Simulation summary

Task: estimate the r2SCAN result for the potassium niobium selenide K2Nb3Se6 [R32].
Answer: volume of the conventional unit cell (hexagonal axes, 33 atoms) 812.8 Å³

Task: estimate the r2SCAN result for Ba3Bi2O6 [I4/mmm].
Answer: volume of the conventional unit cell (22 atoms) 425.3 Å³

Q: What does r2SCAN+U give for CaV3O6 [P21/c]?
A: The volume of the conventional unit cell (Z = 8) is 862.4 Å³.

Task: estimate the r2SCAN+SOC result for the hafnium lead germanide Hf4PbGe [I422].
Answer: volume of the conventional unit cell 252.3 Å³ and number of atoms in the cell 12